DFT results

| Crystal | Space group | System | Functional | Result |
|---|---|---|---|---|
| Be₂SnGeP₄ | P4̄m2, no. 115 | temperature: 300 | Boltzmann equation in r2SCAN | avg. lattice thermal conductivity (LTC) at room temperature with the r2SCAN meta-GGA 48.5 W m⁻¹ K⁻¹; minimum principal component of κph(300 K) from the BTE at the r²SCAN level 27.64 W m⁻¹ K⁻¹; max/min LTC anisotropy at room temperature (DFT-r2SCAN + BTE) 2.13; mean ratio of phonon line width to phonon frequency at room temperature (DFT-BTE, r2SCAN) 0.31 %; fraction of the phonon thermal conductivity carried by interband tunneling at room temperature (r2SCAN BTE) 0.18 % |
| YMoB₄ | Pbam, no. 55 | temperature: 300 | Boltzmann equation in r2SCAN | avg. lattice thermal conductivity (LTC) at room temperature with the r2SCAN meta-GGA 43.48 W m⁻¹ K⁻¹; minimum principal component of κph(300 K) from the BTE at the r²SCAN level 39.13 W m⁻¹ K⁻¹; max/min LTC anisotropy at room temperature (DFT-r2SCAN + BTE) 1.24; mean relative phonon linewidth at room temperature (r2SCAN) 0.4 %; fraction of the phonon thermal conductivity carried by interband tunneling at room temperature (r2SCAN BTE) 0.67 % |